When electrons in CsTcO4 (space group Pnma) is calculated with HSE06 with spin–orbit coupling (remark: The electrons are so heavy that they may hop rather than move in bands, which the calculation assumes), the thermopower at 600 K for a doping level of 1e+18 cm⁻³ is -801 μV/K, the thermopower at 600 K for a doping level of 1e+19 cm⁻³ is -602 μV/K, the thermopower at 600 K for a doping level of 1e+20 cm⁻³ is -405 μV/K and the thermopower at 600 K for a doping level of 1e+21 cm⁻³ is -215 μV/K. When orthorhombic B2 Os1 Pu1 (space group Pnma, No. 62) is calculated with r2SCAN meta-GGA, the 2p orbital population per B atom (occupied states) is 2.3 and the E_F-referenced center of mass of the occupied B 2p partial DOS is -4.30 eV. When Ti3P-type Nb3Si (space group P42/n, No. 86) is calculated with r2SCAN meta-GGA, the ε_2^inter(0.5 eV) is 99, the ε_2^inter(0.75 eV) is 67, the ε_2^inter(1 eV) is 51, the ε_2^inter(1.25 eV) is 39, the ε_2^inter(1.5 eV) is 33 and the ε_2^inter(2 eV) is 26. When SrMgZnGe2 (space group I-4m2) is calculated with r2SCAN meta-GGA, the formation energy from the elements is -0.47 eV atom⁻¹. We ran r2SCAN+U on orthorhombic B4 O7 V1 (space group Cmcm, No. 63) (at 600 K) and found that its a-axis κ_ph within one 100 nm crystallite is 8.9 W m⁻¹ K⁻¹, its intragranular κ_lat along the b axis (grain size 100 nm) is 8.0 W m⁻¹ K⁻¹ and its κ_L along c in a single 100 nm grain is 10 W m⁻¹ K⁻¹. We ran r2SCAN+rVV10 shifted to the HSE06 gap on orthorhombic Br5 P1 (space group Pbcm, No. 57) and found that its energy at which direct absorption first reaches 1 per micrometre is 2.89 eV, its calculated E_onset − E_g is 0.11 eV, its energy at which direct absorption first reaches 10 per micrometre is 2.95 eV, its optical absorption coefficient for vertical transitions at a wavelength of 589 nm is 0.00 per μm and its η_max of an ideal 0.5 μm thick solar cell (direct transitions only) is 5.7 %. We ran r2SCAN with spin–orbit coupling on negative charge carriers (e⁻) in orthorhombic Ca1 O5 Sn2 (space group Cmcm, No. 63) and found that its thermopower at 900 K for a doping level of 1e+18 cm⁻³ is -485 μV/K, its thermopower at 900 K for a doping level of 1e+19 cm⁻³ is -290 μV/K and its thermopower at 900 K for a doping level of 1e+20 cm⁻³ is -120 μV/K. We ran DFT (PBEsol) on orthorhombic Cd1 Co1 Fe14 (space group Cmmm, No. 65) (+2.4% biaxial strain in the (001) plane, other dimensions held) and found that its electronic DOS in a window of about ±0.4 eV centered on the Fermi energy is 0.926 states/eV per atom, its spin polarisation in the vicinity of the Fermi level is -3.95 %, its maximum spin magnetic moment on a single atom is 2.471 μ_B and its direction-averaged in-plane stress σ_ip (positive for tension) is 8.506 GPa. We ran r2SCAN meta-GGA on hexagonal Co1 Ga3 Nb2 (space group P63/mmc, No. 194) and found that its 4d orbital population per Nb atom (occupied states) is 4.3, its E_F-referenced center of mass of the occupied Nb 4d partial DOS is -2.13 eV, its 3d orbital population per Co atom (occupied states) is 7.8, its E_F-referenced center of mass of the occupied Co 3d partial DOS is -2.10 eV, its 4s orbital population per Ga atom (occupied states) is 0.9 and its E_F-referenced center of mass of the occupied Ga 4s partial DOS is -7.72 eV. When Ga2Al (space group C2/m) is calculated with r2SCAN meta-GGA, the average Bader volume of Ga is 18.9 Å³ and the average Bader volume of Al is 13.4 Å³. We ran r2SCAN+U on KV6O11 (space group P21) and found that its EFG V_zz (K) is -1.38 ×10²¹ V/m², its K quadrupolar asymmetry parameter η_Q is 0.04, its magnitude of C_Q(K) is 2.02 MHz and its K NQR frequency ν_NQR (highest line) is 1.01 MHz. When CaTiTa3V2Co2Ru4Sb7 (space group R3m) is calculated with r2SCAN meta-GGA, the mean atomic volume is 19.6 A^3/atom. We ran r2SCAN+rVV10 on monoclinic Cu1 Nd2 Te4 (space group P21, No. 4) and found that its G-modulus is 30 GPa and its tensile modulus is 77 GPa. We ran r2SCAN+rVV10 with HSE06 band edges on monoclinic HfZrO4 (001) [ferroelectric hafnia (100)] deposited on monoclinic BiVO4 (010) and found that its valence band discontinuity ΔE_v (positive if higher in HfZrO4) is -0.91 eV and its conduction band discontinuity ΔE_c (positive if higher in HfZrO4) is 1.67 eV. When monoclinic Ag5 Ga1 (space group C2/m, No. 12) is calculated with r2SCAN meta-GGA, the 450 nm reflectance is 74 %, the 550 nm reflectance is 78 %, the 633 nm reflectance is 81 % and the 650 nm reflectance is 82 %. We ran r2SCAN meta-GGA on ScPdCu4 (space group F-43m) and found that its partial DOS of Sc 3d states at E_F per eV and Sc atom is 1.47, its partial DOS of Pd 4d states at E_F per eV and Pd atom is 0.13 and its partial DOS of Cu 3d states at E_F per eV and Cu atom is 0.20.